tellurium(101̄0) grown on hexagonal molybdenum ditelluride (0001)
functional: r2SCAN+rVV10
separation work: 0.29 J m-2
minimum interfacial distance: 3.54 Å
interface dipole barrier: 0.07 eV

RbAgTe in P6₃/mmc, absolute temperature 300 K
functional: r2SCAN+rVV10
cubic anharmonicity of the forces at classical thermal amplitudes as a percentage of the harmonic term: 28
100 × τ_4ph⁻¹/τ_total⁻¹ for heat-carrying modes: 18
coherence contribution to lattice thermal conductivity in percent: 4

LaMg2InGe in I4mm
functional: DFT (r2SCAN)
ΔEf: -0.5 eV per atom

LaSb₅O₁₂ in R3̄m, missing antimony atom, Wyckoff 6c, x = 0, y = 0, z = 0.35, in the chemical potential limit that most favors the defect
functional: r2SCAN with HSE06 band edges
ΔHf (EF = E_VBM + Eg/2): 4.79 eV

BaCuAl in P2₁3
functional: DFT (r2SCAN)
imaginary part of the interband dielectric function at 0.5 eV: 40
imaginary part of the interband dielectric function at 0.75 eV: 35
imaginary part of the interband dielectric function at 1 eV: 30
imaginary part of the interband dielectric function at 1.25 eV: 32
imaginary part of the interband dielectric function at 1.5 eV: 35
imaginary part of the interband dielectric function at 2 eV: 19

Li₂Cu₂O₃ in I4₁/amd
functional: DFT (r2SCAN)
mass density: 3.821 g/cm^3
mean nearest-neighbour distance: 1.862 Å
lattice parameter a: 5.783 Å
c: 9.821 Å
⟨d⟩ from the Li site to its 2 NNs: 1.836 Å

BaMg₂Si₂ in P2₁/m
functional: DFT (r2SCAN)
real relative permittivity (n² − k²) at 633 nm: 15
absorptive part ε2 of the complex permittivity for 633 nm light: 16

interface between MgAu and c-BN(001)
functional: DFT (r2SCAN)
interfacial energy: 4.21 J m-2

CaPt2Sn2 in P4/nmm
functional: DFT (r2SCAN)
volume: 22 Å³ per atom

TiS in P6̄m2, at a pressure of 16 GPa
functional: DFT (r2SCAN)
volumetric strain: -8.612 %

NaMnAsO₄ in Pnma
functional: r2SCAN+U
Mn quadrupolar coupling constant CQ (absolute value): 32.9 MHz
Mn NQR frequency ν_NQR (highest line): 9.78 MHz
principal component of the electric field gradient at the arsenic site: -2.68 ×10²¹ V/m²
EFG asymmetry parameter η at the As site: 0.48
As quadrupolar coupling constant CQ (absolute value): 20.2 MHz
As NQR frequency ν_NQR (highest line): 10.5 MHz

KHf₂S₄ in P2/m
functional: r2SCAN+rVV10
closest Hf–S contact distance: 2.54 Å
closest K–S contact distance: 3.12 Å